Computed values

compound, symmetry, system, functional, magnetization M [μB per atom]
CrPd6Zn, P4/mmm, spins parallel, AM05, 0.24